First-principles data

| formula | space group | case | theory | result | measured |
|---|---|---|---|---|---|
| SnCu2 | I4/mmm | - | PBE | volume per atom 16 Å³ per atom | - |
| ZnWN2 | P63mc | temperature: 300 | PET-MAD, anharmonic (SCPH), static frequency at 300 K, on a structure that the potential relaxed and DFT didn't | static frequency of the lowest Γ-point optical phonon at 300 K from SCPH with a machine-learned potential 43 cm^-1 | - |
| lithium orthothiostannate | I222 | - | r2SCAN | density ρ 2.48 g/cm³; cohesive energy (E_coh) 3.58 eV atom⁻¹ | Li4SnS4 (orthorhombic, Pnma): density = 2.6 g/cm³ (100 K, X-ray density) |
| RbMoO2(AsO4) | Fddd | - | r2SCAN | net magnetization 0.0 μ_B/atom | - |
| FeTiI4 | P-3m1 | - | r2SCAN+U+rVV10 | largest atom-resolved magnetic moment 3.64 Bohr magnetons; μ0M 0.00 T; FM stabilisation energy against the most favourable competing order -10 meV per magnetic atom | - |
| CoPd | R-3m | 3 GPa | AM05 | net magnetization 1.1 μ_B/atom | CoPd (phase not stated) at ambient pressure: saturation moment per atom = 1.16 μB |
| K13Fe4O17 | P-1 | - | r2SCAN+U | density ρ 2.79 g/cm³; energy above the lowest-energy combination of other phases 30 meV per atom | - |
| tin monoxide | Pmn21 | isolated sheet, number of layers: 3 | PBE+D3(BJ) | energy of cleavage 0.4 J m-2 | - |